monoclinic Cs2PuO2F4 in #12
functional: r2SCAN shifted to the HSE06 gap
zero-frequency electronic refractive index: 1.61
high-frequency dielectric constant: 2.59
index of refraction n for 589 nm light: 1.63
long-wavelength refractive-index anisotropy: 0.183
Δn at 589 nm: 0.191
constringence: 56

rhombohedral SrMoF6 in #148
functional: r2SCAN+U
first-neighbor distance r(Mo–F): 1.97 Å
first-neighbor distance r(Sr–F): 2.42 Å